Compound  Symmetry  System  Theory  Result
monoclinic RbCsSiTe₂S  #12  -  DFT (r2SCAN)  r2SCAN gap without SOC 2.30 eV
rhombohedral HgAg₆F₈  #148  -  r2SCAN shifted to the HSE06 gap  refractive index for 589 nm light polarised normal to the c axis 2.09; refractive index n_c at 589 nm 2.17
hexagonal K₃As  #194  -  GW (G0W0 from r2SCAN)  computed lowest direct bandgap 1.03 eV; spectral weight of the quasiparticle peak at the VBM 0.67; Z factor at the conduction band edge 0.74; computed E_g (with SOC) 0.98 eV; computed lowest direct energy gap with spin–orbit effects 0.98 eV
monoclinic LiCsF₂  #15  -  DFT (r2SCAN)  energy spacing of the two uppermost valence bands 0.00 eV
cubic Pd₂₀Mg₃P₆  #225  -  DFT (r2SCAN)  bulk modulus B 162 GPa
triclinic Np₂Na₂RbO₇  #2  -  r2SCAN+U  2p orbital population per O atom (occupied states) 4.7; band center ε_2p − E_VBM of occupied O states -2.70 eV
filled skutterudite Os₄NdSb₁₂  -  V_Sb×, antimony chemical potential at its upper limit  DFT (r2SCAN)  formation energy of the unrelaxed defect 3.32 eV; change in the non-4f part of the net moment 0.0 μ_B
monoclinic C₈H₁₆Au₂N₈Zn  #12  n-type conduction  HSE06 + SOC  maximum PF/τ at 300 K 19 ×10¹⁰ W/(m K² s); maximum PF/τ at 600 K 35 ×10¹⁰ W/(m K² s); maximum PF/τ at 900 K 44 ×10¹⁰ W/(m K² s)
monoclinic Cu₅SnO₁₀B₂  #14  -  DFT (r2SCAN)  convex hull distance ΔE_hull 43 meV/atom; cohesive energy per atom 4.95 eV per atom; mass density 5.50 g/cm3; spin-orbit-corrected formation energy per atom -1.424 eV per atom
orthorhombic VSe₂  #42  -  r2SCAN + SOC  V orbital magnetic moment (spin quantization axis along a) 0.004 μ_B; Se orbital magnetic moment (spin quantization axis along a) 0.003 μ_B; orbital moment μ_L of V for spins parallel to the c axis 0.004 μ_B; orbital moment μ_L of Se for spins parallel to the c axis 0.003 μ_B
monoclinic Mg₃TeSe₂  #9  -  r2SCAN+rVV10  electron density-of-states effective mass 0.21 m_0; conduction-band effective DOS at 300 K 2.4e+18 per cm³; energy offset of the second conduction band from the first 1.13 eV; effective mass (holes) 1.4 m_0; m_dh* 2.8 m_0; effective density of states in the valence band at 300 K 1.2e+20 per cm³
α-GeTe  -  -  hybrid DFT (HSE06)  minimum optical phonon frequency ω_min at the Γ point (imaginary modes negative) 107.2 1/cm